Q: What does optB86b-vdW give for As₄GeTe₇ (P3̄m1, No. 164)?
A: The total magnetic moment is 0.00 μB per formula unit.

Task: estimate the HSE result for TiVS3Se (P3m1) (remark: another spin order may be lower).
Answer: net magnetic moment 1.00 μB/formula unit

Task: estimate the r2SCAN+rVV10 result for CaGeSe2 (Pm).
Answer: net moment per formula unit 0.00 μB

Task: estimate the GGA-PBE result for In₄KNi (Pmma, No. 51).
Answer: M_tot per f.u. 0.00 Bohr magnetons

Q: What does LDA give for Co3Ni (I4/mmm)?
A: The magnetic moment per formula unit is 5.42 μB.

Q: What does r²SCAN give for BiSSc₂ (R3̄m, No. 166)?
A: The net magnetisation is 0.00 μB per formula unit.

Q: What does r²SCAN give for HoIrSi₃ (I4mm, No. 107) (remark: 4f moments left out)?
A: The total spin moment per formula unit is 0.00 μB.

Q: What does GGA-PBEsol give for Al₄Co₃Cu₂Nb₃ (C222, No. 21) (remark: another spin order may be lower)?
A: The total spin moment per formula unit is 2.44 μB.